Calculated properties

Calculations on amorphous Ni74Si6B20 alloy with r2SCAN meta-GGA (remark: a learned potential made the glass) yield a density of 8.123 g/cm³, a mean coordination of 11.783, a mean bond length of 2.374 Å and a formation energy of -0.176 eV/atom. With r2SCAN meta-GGA, we obtain for MgTa2O5 (space group C2/m) a density of 7.39 g/cm³, an energy above competing phases of 183 meV/atom and a cohesive energy of 6.77 eV/atom. Calculations on CdSb2Se2S2 (space group C2/m) with r2SCAN+D4 yield a density of 5.17 g/cm³ and an energy above competing phases of 8 meV/atom. Calculations on Ag2PdF6 (space group P42/mnm) with r2SCAN meta-GGA yield a density of 5.37 g/cm³. Calculations on SrMgO2 (space group Pnma) with r2SCAN meta-GGA yield a density of 4.33 g/cm³, an energy above competing phases of 104 meV/atom and a cohesive energy of 5.17 eV/atom. Calculations on ordered Ga0.2Al0.8N (space group P21) with r2SCAN meta-GGA yield a density of 3.88 g/cm³, an energy above competing phases of 2 meV/atom and a cohesive energy of 5.55 eV/atom. With r2SCAN meta-GGA, we obtain for ordered AgIn0.5Al0.5O2 (space group Pbcn) a density of 6.88 g/cm³, an energy above competing phases of 36 meV/atom and a cohesive energy of 4.56 eV/atom. With r2SCAN meta-GGA, we obtain for Zr2AuIn2 (space group P4/m) a density of 9.60 g/cm³, an energy above competing phases of 122 meV/atom, a cohesive energy of 4.34 eV/atom and a states at Fermi level of 0.42 per eV per atom. With r2SCAN+rVV10, we obtain for InAsSe3 (space group Pnma) a density of 5.42 g/cm³, an energy above competing phases of 29 meV/atom and a cohesive energy of 3.14 eV/atom. Calculations on YRhSn3 (space group I4mm) with r2SCAN meta-GGA (remark: elastically unstable) yield a density of 7.48 g/cm³. With r2SCAN meta-GGA, we obtain for CeGeSi (space group I41md) a density of 6.13 g/cm³, an energy above competing phases of 49 meV/atom, a cohesive energy of 4.81 eV/atom and a states at Fermi level of 0.73 per eV per atom. Calculations on Ag4IrCu3 (space group C2/m) with r2SCAN meta-GGA yield a density of 11.38 g/cm³, a mean distance to the nearest neighbour of 2.710 Å, a lattice constant a of 9.282 Å, a lattice constant b of 5.601 Å, a lattice constant c of 5.546 Å and a β of the conventional cell of 124.5 °. Calculations on La5Sn3 (space group P63/mcm) (NSP calculation) with r2SCAN meta-GGA yield a density of 6.29 g/cm³, a cohesive energy of 4.50 eV/atom and a states at Fermi level of 0.936 per eV per atom. Calculations on ScSbSe2 (space group P21/m) with r2SCAN+rVV10 yield a density of 4.90 g/cm³, an energy above competing phases of 47 meV/atom and a cohesive energy of 4.35 eV/atom. Calculations on amorphous 60.9La2O3·13Al2O3·17.4ZrO2·8.7HfO2 with r2SCAN+rVV10 (remark: a learned potential made the glass) yield a density of 6.02 g/cm³. Calculations on Ge2Sb2Te2Se3 (space group P-3m1) with vdW-DF3-opt2 yield a density of 6.04 g/cm³, an energy above competing phases of 12 meV/atom and a states at Fermi level of 0.00 per eV per atom.